{"formula": "Au3 Mo2 Pd3", "sg": "Pmmn, #59", "case": "periodic 2/2 multilayer", "xc": "PBEsol+DMFT", "linear specific heat coefficient γ [mJ/(mol K²)]": 40.888}
{"formula": "Gd2Co5IrPt4", "sg": "Immm", "xc": "PBEsol+DMFT", "linear specific heat coefficient γ [mJ/(mol K²)]": 155.4}
{"formula": "L12 TiCo3", "case": "(110)-plane biaxial strain: +2.4%", "xc": "PBEsol+DMFT", "linear specific heat coefficient γ [mJ/(mol K²)]": 26.980}
{"formula": "Co1 Ge2 Ni2 W1", "sg": "P4mm, #99", "xc": "PBEsol+DMFT", "linear specific heat coefficient γ [mJ/(mol K²)]": 27.864}
{"formula": "Ag1 Br6 Cu1 Ir1", "sg": "R3, #146", "case": "(0001) in-plane biaxial strain of +2.4%, no out-of-plane cell relaxation", "xc": "PBEsol+DMFT", "linear specific heat coefficient γ [mJ/(mol K²)]": 31.113}
{"formula": "monoclinic NiCo2Se4", "sg": "C2/m, #12", "case": "(001) facet, 5.3 Å slab", "xc": "PBEsol+DMFT", "linear specific heat coefficient γ [mJ/(mol K²)]": 22.603}
{"formula": "Se1 Ti1 Y1", "sg": "P4/nmm, #129", "xc": "PBEsol+DMFT", "linear specific heat coefficient γ [mJ/(mol K²)]": 14.967}
{"formula": "Fe1 Hf3 Ir2", "sg": "P4/mmm, #123", "case": "(001)-plane biaxial strain: +2.4%", "xc": "PBEsol+DMFT", "linear specific heat coefficient γ [mJ/(mol K²)]": 18.798}
{"formula": "Fe1 Hf6 Sn2", "sg": "P-62m, #189", "xc": "PBEsol+DMFT", "linear specific heat coefficient γ [mJ/(mol K²)]": 21.627}
{"formula": "Pd1 Pt5", "sg": "P4/mmm, #123", "xc": "PBEsol+DMFT", "linear specific heat coefficient γ [mJ/(mol K²)]": 25.854}
{"formula": "Al1 Rh1 Ta1", "sg": "Imma, #74", "xc": "PBEsol+DMFT", "linear specific heat coefficient γ [mJ/(mol K²)]": 7.467}
{"formula": "Ag1 Hf4 Rh1", "sg": "P4/mmm, #123", "xc": "PBEsol+DMFT", "linear specific heat coefficient γ [mJ/(mol K²)]": 8.358}